DFT results

## FeRh<sub>2</sub>S<sub>4</sub> (space group P-1, No. 2), lattice fixed to that of FeRh<sub>2</sub>Se<sub>4</sub>
DFT-PBEsol results
average nearest-neighbor distance ⟨d<sub>NN</sub>⟩: 2.394 Å
mean distance between the S site and its first-shell neighbors: 2.445 Å

## Pb<sub>4</sub>CdS<sub>5</sub> (space group I4/m, No. 87), (001) slab, 5.9 Å slab
DFT-HSE06 results
average nearest-neighbor distance ⟨d<sub>NN</sub>⟩: 2.663 Å
film thickness (nucleus to nucleus): 3.422 Å
minimum atomic pair distance r<sub>min</sub>: 2.590 Å

## SrMnCl<sub>4</sub> (space group P2/m, No. 10), 120° spin-spiral state
rev-vdW-DF2 results
average nearest-neighbor distance ⟨d<sub>NN</sub>⟩: 2.611 Å

## Sc<sub>2</sub>AgP<sub>2</sub>O (space group C2/m, No. 12), lattice fixed to that of La<sub>2</sub>AgP<sub>2</sub>O
DFT-r2SCAN results
average nearest-neighbor distance ⟨d<sub>NN</sub>⟩: 2.273 Å
mean distance between the Sc site and its first-shell neighbors: 2.160 Å

## TiP-type ZrAs, shear strain of +3.6% between the [11-20] and [0001] directions
DFT-r2SCAN results
average nearest-neighbor distance ⟨d<sub>NN</sub>⟩: 2.670 Å
minimum first-shell coordination distance d<sub>min</sub> of Zr: 2.642 Å
d<sub>max</sub> from Zr to its first coordination shell: 2.851 Å

## Ni<sub>3</sub>Te<sub>4</sub> (space group R-3m, No. 166), lattice fixed to that of Ni<sub>3</sub>Se<sub>4</sub>
r2SCAN+rVV10 results
average nearest-neighbor distance ⟨d<sub>NN</sub>⟩: 2.396 Å
average Te-site bond length (3 nearest neighbors): 2.417 Å

## Lu<sub>3</sub>HfPd<sub>4</sub> (space group Cm, No. 8), +1.6% strain along the [001] axis, no transverse cell relaxation
DFT-r2SCAN results
average nearest-neighbor distance ⟨d<sub>NN</sub>⟩: 2.805 Å
minimum first-shell coordination distance d<sub>min</sub> of Lu: 2.804 Å
d<sub>max</sub> from Lu to its first coordination shell: 3.009 Å

## Ti<sub>5</sub>TaSb<sub>2</sub> (space group P-4m2, No. 115), +2% strain along the [001] axis, no transverse cell relaxation
DFT-r2SCAN results
average nearest-neighbor distance ⟨d<sub>NN</sub>⟩: 2.676 Å
minimum first-shell coordination distance d<sub>min</sub> of Ti: 2.564 Å
d<sub>max</sub> from Ti to its first coordination shell: 3.373 Å

## Ca4Au2SbP (space group P2/m), on the lattice of Ca4Au2AsP
DFT-r2SCAN results
average nearest-neighbor distance ⟨d<sub>NN</sub>⟩: 2.920 Å
average Sb-site bond length (6 nearest neighbors): 2.995 Å

## Cd<sub>3</sub>Sn<sub>2</sub>Se<sub>2</sub>Te<sub>3</sub> (space group C2/m, No. 12), (001) plane strained biaxially by +1.5%, remaining dimensions unchanged
DFT-r2SCAN results
average nearest-neighbor distance ⟨d<sub>NN</sub>⟩: 2.866 Å
minimum first-shell coordination distance d<sub>min</sub> of Cd: 2.816 Å
d<sub>max</sub> from Cd to its first coordination shell: 3.181 Å

## Ta<sub>2</sub>WMoC<sub>4</sub> (space group Pmm2, No. 25), lattice fixed to that of Ta<sub>2</sub>WMoN<sub>4</sub>
DFT-r2SCAN results
average nearest-neighbor distance ⟨d<sub>NN</sub>⟩: 2.195 Å
average C-site bond length (6 nearest neighbors): 2.205 Å

## Mo2TiSe3Te3 (space group Cm), on the lattice of Hf2TiSe3Te3
r2SCAN+rVV10 results
average nearest-neighbor distance ⟨d<sub>NN</sub>⟩: 2.592 Å
average Mo-site bond length (6 nearest neighbors): 2.700 Å

## Si<sub>2</sub>GeSn (space group Fmm2, No. 42), +1.5% strain along the [001] axis, no transverse cell relaxation
DFT-r2SCAN results
average nearest-neighbor distance ⟨d<sub>NN</sub>⟩: 2.459 Å
minimum first-shell coordination distance d<sub>min</sub> of Ge: 2.438 Å
d<sub>max</sub> from Ge to its first coordination shell: 2.607 Å

## Cu2CdGeS2Se2 (space group Fmm2), -3.6% biaxial strain in the (001) plane, other dimensions held
DFT-HSE06 results
average nearest-neighbor distance ⟨d<sub>NN</sub>⟩: 2.293 Å
minimum first-shell coordination distance d<sub>min</sub> of S: 2.225 Å
d<sub>max</sub> from S to its first coordination shell: 2.499 Å

## Pd<sub>8</sub>CuIn<sub>2</sub>, (100) slab, ~13 Å thick, indexed on the ordered crystal's axes, outermost In replaced by Ga
DFT-PBEsol results
average nearest-neighbor distance ⟨d<sub>NN</sub>⟩: 2.595 Å
distance between the outermost atomic planes: 11.67 Å
first-neighbor distance from a substitutional site to the film's host atoms: 2.440 Å

## Hf<sub>2</sub>Ge (space group I4/mcm, No. 140), +3% strain along the [110] axis, no transverse cell relaxation
DFT-r2SCAN results
average nearest-neighbor distance ⟨d<sub>NN</sub>⟩: 2.787 Å
minimum first-shell coordination distance d<sub>min</sub> of Ge: 2.647 Å
d<sub>max</sub> from Ge to its first coordination shell: 2.877 Å